{"compound": "baddeleyite (ZrO₂)", "system": "Zr-site Si complexed with O-site F (Si_Zr–F_O)", "method": "HSE06", "total magnetisation (charge state +1) [Bohr magnetons]": 0, "total magnetisation (charge state -1) [Bohr magnetons]": 0}
{"compound": "ferroelectric orthorhombic HfO₂", "system": "Hf-site Mg complexed with Hf-site Al (Mg_Hf–Al_Hf)", "method": "HSE06", "remark": "the host may rearrange around Al_Hf–Mg_Hf(-1)", "total magnetisation (charge state -1) [Bohr magnetons]": 0}
{"compound": "4H-SiC", "space_group": "P63mc", "system": "interstitial N next to interstitial O", "method": "HSE06", "remark": "N_i–O_i can rearrange into a lower defect; the host may rearrange around N_i–O_i(+1)", "total magnetisation (charge state +1) [Bohr magnetons]": 0}
{"compound": "diamond cubic Si", "space_group": "No. 227", "system": "Cu in an interstitial position complexed with substitutional Al (Cuᵢ–Al_Si)", "method": "HSE06", "total magnetisation (charge state 0) [Bohr magnetons]": 0}